First-principles data

| compound | symmetry | case | method | remark | result | experiment |
|---|---|---|---|---|---|---|
| hexagonal WS2 (0001)/cubic InAs (110) interface, lattice match 2 | - | - | r²SCAN+rVV10 | - | work of separation 0.238 J/m²; shortest distance across 3.16 Å; interface dipole 0.0279 eV | - |
| ordered Zr0.5Ti0.5Rh | Cmcm | - | DFT-r2SCAN | - | states at the Fermi level 0.49 per eV per atom | - |
| Al7BN8 | Cm | P at an interstitial site (P_i) | r²SCAN with HSE06 band edges | - | zero phonon line (hole capture at charge 0) 3.03 eV; relaxation energy (hole capture at charge 0) 1.40 eV; mean phonon energy (hole capture at charge 0) 60 meV; lower bound on the Huang Rhys factor (hole capture at charge 0) 23.5; classical barrier to nonradiative capture (hole capture at charge 0) 0.47 eV; emission peak if radiative (hole capture at charge 0) 1.63 eV | - |
| LaPdScTe3 | P2_1/m | - | r²SCAN+rVV10 | - | states at Fermi level with spin-orbit coupling 0.06 per eV per atom | - |
| cubic spinel zinc indate | - | - | DFT-r2SCAN | - | static permittivity 10.5 | - |
| PdCuP | F-43m | - | DFT-r2SCAN | - | mean Bader charge (Pd) -0.07 e; mean Bader charge (Cu) 0.40 e; mean Bader charge (P) -0.33 e | - |
| hafnium triselenide | P2_1/m | at T = 300 K | r²SCAN+rVV10 | - | lattice thermal conductivity 4.5 W/(m K); isotopically pure lattice thermal conductivity 4.6 W/(m K); lattice thermal conductivity in 100 nm grains 3.0 W/(m K); lattice thermal diffusivity 2.7 mm²/s; isochoric heat capacity 1.67 MJ/(m³ K); heat capacity weighted anharmonic linewidth percent of frequency 2.2 | - |
| Zr4WZn3 | P4/mmm | - | DFT-r2SCAN | - | energy of formation -0.21 eV per atom | - |
| Ni5ZnGa2 | Cmmm | - | DFT-r2SCAN | - | shear modulus 86.0 GPa; Young's modulus 224 GPa; Poisson ratio 0.30; density 9.09 g/cm³; hydrostatic bulk modulus 188 GPa; universal anisotropy index 0.94 | - |
| NaScNb(PO4)3 | R3c | - | DFT-r2SCAN | - | electrons per atom (filled shells, O 2p) 5.0; band centre from the valence band top (filled shells, O 2p) -2.93 eV | - |
| Cd2V3O8 | C2/m | - | DFT-HSE06 | - | largest spin moment on one atom 1.004 μB | - |
| FeSO4 | Pmn21 | - | r²SCAN+rVV10 | not the ground state; doubtful | computed widest gap near the Fermi level 1.550 eV | - |
| Mg4AgGa3 | Pmma | - | DFT-r2SCAN | - | interband ε2 (0.5 eV) 152; interband ε2 (0.75 eV) 83; interband ε2 (1 eV) 46; interband ε2 (1.25 eV) 30; interband ε2 (1.5 eV) 22; interband ε2 (2 eV) 11 | - |
| AlMoO3 | P21/m | neutral O vacancy, site 2e at 0.26 0.25 0.39, O-rich | r²SCAN+U | - | defect formation energy 5.52 eV | - |
| V4Mn5Zn | P4/mmm | - | DFT-r2SCAN | - | log moment slope with log volume 1.29; hydrostatic bulk modulus 95.1 GPa | - |
| L12 titanium trialuminide | - | +0.75% isotropic strain within the (001) plane | DFT-PBEsol | - | computed band gap 0.00 eV | unstrained TiAl3 (phase not stated): band gap = 0 eV (metallic, no gap) |